{"formula": "β-zinc pyrophosphate", "xc": "HISS", "lowest optical phonon frequency at Γ (imaginary shown as negative) [1/cm]": 71.95}